Computed values

* Ti$_2$CuAl intermetallic (I4/mmm, #139): DFT-r2SCAN density of states within about 0.2 eV of the Fermi energy 1.095 states/eV per atom, average band velocity magnitude at E$_F$ 3.324 10⁵ m/s, orientationally averaged unscreened plasma frequency 5.114 eV, Drude ħω_p (ab-plane component) 5.430 eV, bare c-axis plasma frequency ω$_p$,c 4.416 eV, orientationally averaged ρλ figure of merit 7.315 10⁻¹⁶ Ω m²
* molybdenum vanadium carbide (MoVC$_2$) (P-3m1, #164): PET-OMAD-S (machine-learned potential) (remark: without LO-TO splitting) highest Γ-point phonon frequency 679 cm⁻¹